Computed values

Nb4Rh5Zn in P4/mmm by DFT (r2SCAN) (remark: metallic, and in good metals electrons carry most of the heat) => bulk/shear modulus ratio 2.81, longitudinal wave velocity 5.67 km/s, transverse elastic wave velocity v_t 2.79 km/s, average sound velocity 3.13 km/s, Debye temp. 376 K, theoretical minimum κ_L 1.0 W/mK
AgMg2GaTe4 in I-42m by r2SCAN+rVV10 => bulk/shear modulus ratio 2.96, longitudinal wave velocity 3.60 km/s, transverse elastic wave velocity v_t 1.74 km/s, average sound velocity 1.95 km/s, Debye temp. 183 K, theoretical minimum κ_L 0.39 W/mK
MgInSn₂ in P4/mmm, No. 123 by DFT (r2SCAN) (remark: metallic, and in good metals electrons carry most of the heat) => bulk/shear modulus ratio 5.25, longitudinal wave velocity 3.05 km/s, transverse elastic wave velocity v_t 1.19 km/s, average sound velocity 1.35 km/s, Debye temp. 137 K, theoretical minimum κ_L 0.35 W/mK
La₂NiPd in P2₁/m, No. 11 by DFT (r2SCAN) (remark: metallic, and in good metals electrons carry most of the heat) => bulk/shear modulus ratio 4.59, longitudinal wave velocity 3.31 km/s, transverse elastic wave velocity v_t 1.36 km/s, average sound velocity 1.54 km/s, Debye temp. 159 K, theoretical minimum κ_L 0.40 W/mK